[r2SCAN+rVV10] monoclinic KRbCs2I4 (space group P2/m, no. 10): electron effective mass = 0.35 m_e
[r2SCAN+U+rVV10] monoclinic CoHgTlCl5 (space group C2/c, no. 15): electron effective mass = 2.00 m_e
[GGA-PBEsol] ScBiSe3 (space group P21/m): electron effective mass = 0.54 m_e
[GGA-PBEsol] triclinic Zn2SiGeP2Sb2 (space group P1, no. 1), periodic 1/1 multilayer (remark: doubtful): electron effective mass = 0.32 m_e
[HSE] 36H-SiC: electron effective mass = 0.48 m_e [expt.: SiC (alpha, wurtzite, P63mc): electron mass = 0.6 m_e (300 K)]
[HSE06 with spin-orbit coupling where it matters, over all directions] triclinic RuBiO5 (space group P1, no. 1) (remark: without spin-orbit coupling): electron effective mass = 1.74 m_e
[GGA-PBEsol] orthorhombic Ga3Y5N8 (space group C222, no. 21) (remark: doubtful): electron effective mass = 0.35 m_e
[HSE06 with spin-orbit coupling where it matters, over all directions] monoclinic CaBaGeS4 (space group P2_1/m, no. 11): electron effective mass = 0.80 m_e